Within r2SCAN+rVV10, lanthanum indium selenide (La2InSe) (Cmcm, No. 63) is found to have a volume of the conventional unit cell of 488.0 Å³ and a number of formula units Z of 4. Within r2SCAN+rVV10, lithium strontium gallium nitride (LiSrGaN2) (P2_1/c, No. 14) is found to have a volume of the conventional unit cell of 258.8 Å³, a number of atoms in the cell of 20 and a volume per atom of 12.94 Å³. barium gold fluoride (BaAuF5) (P-1, No. 2) was studied in DFT-PBEsol, where its volume of the conventional unit cell equals 136.7 Å³, its number of formula units Z equals 1 and its volume per atom equals 19.53 Å³. lithium gallium hydride (Li3GaH6) (C2/m, No. 12) was studied in DFT-PBEsol, where its volume of the conventional unit cell equals 166.3 Å³ and its number of formula units Z equals 2. rutile GeO2 was studied in r2SCAN+rVV10, where its volume of the conventional unit cell (Z = 2) equals 55.44 Å³. MgGa2S2Te2 (C2) was studied in PBEsol+D3(BJ), where its volume of the conventional unit cell (14 atoms) equals 354.6 Å³ and its volume per atom equals 25.33 Å³. Within DFT-PBEsol, zinc telluride (ZnTe) (F-43m, No. 216) is found to have a volume of the conventional unit cell (Z = 4) of 223.3 Å³. barium magnesium nitride (BaMgN12) (F222, No. 22) was studied in DFT-PBEsol, where its volume of the conventional unit cell equals 773.9 Å³, its number of atoms in the cell equals 56 and its volume per atom equals 13.82 Å³. the Pd-Au-Cu compound Pd2AuCu4 (Cmcm, No. 63) was studied in SevenNet-0 (machine-learned potential) (remark: doubtful: it relaxed to a cell whose proportions differ from the given one's by over 8%), where its volume of the conventional unit cell (28 atoms) equals 387.5 Å³. NiPdPt (Cmcm) was studied in DFT (r2SCAN), where its volume of the conventional unit cell (Z = 4) equals 166.7 Å³. Within HSE06+D3, KInS2 (C2/c) is found to have a volume of the conventional unit cell of 1711 Å³, a number of formula units Z of 16 and a volume per atom of 26.73 Å³. Within hybrid DFT (HSE06), the Co-Fe-Pd compound Co2Fe5Pd3 (P2/m, No. 10) is found to have a volume of the conventional unit cell of 133.8 Å³, a number of atoms in the cell of 10 and a volume per atom of 13.38 Å³. Within DFT-PBEsol, the Hf-Nb-Mo compound HfNbMo2 (P2/m, No. 10) is found to have a volume of the conventional unit cell of 67.87 Å³ and a number of atoms in the cell of 4. cadmium mercury zinc sulfide (CdHgZn2S4) (P3m1, No. 156) was studied in PET-OMAD-S+D3(BJ) (machine-learned potential), where its volume of the conventional unit cell equals 170.8 Å³ and its number of formula units Z equals 1. the Ta-Fe compound TaFe3 (Fm-3m, No. 225) was studied in DFT (r2SCAN), where its volume of the conventional unit cell equals 207.0 Å³ and its number of formula units Z equals 4. lithium magnesium chromium fluoride (Li2MgCrF6) (P1, No. 1) was studied in r2SCAN+U, where its volume of the conventional unit cell equals 105.8 Å³ and its number of atoms in the cell equals 10. Within DFT (r2SCAN), the Ni-Rh-Al compound NiRhAl3 (Cmcm, No. 63) is found to have a volume of the conventional unit cell (Z = 4) of 263.3 Å³ and a volume per atom of 13.16 Å³. Within WC, Hf2OS (P6_3/mmc, No. 194) is found to have a volume of the conventional unit cell (Z = 2) of 111.8 Å³ and a volume per atom of 13.97 Å³. manganese indium germanide (Mn2In2Ge) (P-3m1, No. 164) was studied in DFT (r2SCAN), where its volume of the conventional unit cell (5 atoms) equals 97.15 Å³. strontium gallium nitride (Sr2GaN) (Pnma, No. 62) was studied in hybrid DFT (HSE06), where its volume of the conventional unit cell equals 392.3 Å³ and its number of formula units Z equals 4. MoW3S4O4 (Pm, No. 6) was studied in PET-OMAD-S+D3(BJ) (machine-learned potential), where its volume of the conventional unit cell equals 164.5 Å³ and its number of atoms in the cell equals 12. the Os-Ga-Al compound OsGaAl (I4mm, No. 107) was studied in r2SCAN+rVV10, where its volume of the conventional unit cell (6 atoms) equals 82.76 Å³. NaAgCdSe2 (P2/m) was studied in DFT (r2SCAN), where its volume of the conventional unit cell equals 240.8 Å³ and its number of atoms in the cell equals 10. Bi2LaAlO6 (R3) was studied in DFT (r2SCAN), where its volume of the conventional unit cell (hexagonal axes, 30 atoms) equals 430.8 Å³.